Crystal	Space group	Method	Interband contribution to ε_2 at 3 eV	Interband contribution to ε_2 at 5 eV
BaAuGa2	Cmcm	DFT-r2SCAN	12	4.7